Calculated properties

| compound | space group | theory | remark | result |
|---|---|---|---|---|
| Pd$_2$Ru$_2$GeSi | P$\bar{6}$m2, hexagonal | PBEsol | - | cell volume 82.26 Å³; number of formula units Z 1 |
| CaLa$_2$RhS$_6$ | R$\bar{3}$, rhombohedral | SevenNet-0 (machine-learned potential) | - | cell volume (hexagonal axes) 709.8 Å³; number of formula units Z 3 |
| TaTe$_3$ | P2$_1$/m, monoclinic | rVV10 | - | cell volume 459.6 Å³; number of atoms in the cell 16 |
| CaPtP | P6$_3$/mmc, hexagonal | PBEsol | - | cell volume 117.5 Å³; number of atoms in the cell 6 |
| ZrTaMoSi6 | P2 | SCAN | - | cell volume (9 atoms) 131.5 Å³ |
| TbTaOs2 | Fm-3m | r²SCAN | - | cell volume 280.2 Å³; number of formula units Z 4 |
| YCsO$_2$ | P6$_3$/mmc, hexagonal | MS-PBEl | - | cell volume 169.3 Å³; number of atoms in the cell 8 |
| SnSi2O6 | C2 | PBE | - | cell volume (Z = 2) 267.5 Å³ |
| Nb2Pb | I4/mmm | vdW-DF3-opt1 | - | cell volume (6 atoms) 117.2 Å³ |
| La$_4$AlGa$_3$ | Cm, monoclinic | CHGNet 0.3.0 (machine-learned potential) | doubtful: it relaxed to a cell whose proportions differ from the given one's by over 8% | cell volume 453.5 Å³; number of atoms in the cell 16 |
| LaZnPO | P4/nmm, tetragonal | r²SCAN | - | cell volume 145.0 Å³; number of atoms in the cell 8 |
| CuFeSeTe | R3m, rhombohedral | PET-OMat-S (machine-learned potential) | - | cell volume (hexagonal axes) 225.7 Å³; number of formula units Z 3 |
| SrZnInCd$_2$ | C2, monoclinic | r2SCAN+rVV10+SOC | - | cell volume (Z = 2) 245.5 Å³ |
| ZrSc$_3$Mo$_6$Cr$_2$ | R3m, rhombohedral | MACE-MPA-0 (machine-learned potential) | - | cell volume (hexagonal axes) 626.8 Å³; number of formula units Z 3 |
| Cu$_2$Ni$_8$Te$_9$ | P4, tetragonal | r²SCAN | - | cell volume 429.2 Å³; number of atoms in the cell 19 |
| (NH$_4$)$_2$Cu$_2$P$_6$O$_{18}$·8H$_2$O | P$\bar{1}$, triclinic | r2SCAN+U+rVV10 | - | cell volume 547.2 Å³; number of atoms in the cell 60 |
| Ni2CoWO6 | R3 | r²SCAN | - | cell volume (hexagonal axes) 307.5 Å³; number of atoms in the cell 30 |
| In7Sn3 | C2/m | r²SCAN | - | cell volume 535.1 Å³; number of atoms in the cell 20 |
| K$_2$TaNbO$_6$ | R3m, rhombohedral | PBEsol | - | cell volume (hexagonal axes) 382.1 Å³; number of formula units Z 3 |
| Ag2WO4 | P1 | HSE06 | - | cell volume (14 atoms) 226.7 Å³ |
| Sc$_3$Co$_2$Ga$_9$ | Immm, orthorhombic | r²SCAN | - | cell volume 440.7 Å³; number of atoms in the cell 28; volume per atom 15.74 Å³ |
| lithium barium strontium nitride (Li2BaSrN2) | P-4m2 | r²SCAN | - | cell volume (6 atoms) 115.5 Å³ |
| Bi$_4$SeS$_5$ | P2$_1$/m, monoclinic | PBEsol | - | cell volume 495.2 Å³; number of formula units Z 2 |
| TmFe4B | P6/mmm | r²SCAN | - | cell volume 153.8 Å³; number of atoms in the cell 12 |